Computed values

| Formula | Space group | System | Theory | Energy gap Eg of the r²SCAN calculation used as input to G₀W₀ [eV] |
|---|---|---|---|---|
| double perovskite La₂FeIrO₆ | - | start: r²SCAN | DFT (r2SCAN) | 0.90 |
| Ag₂CdSiS₄ | Pmn2₁ | - | derived from DFT (r2SCAN) | 1.52 |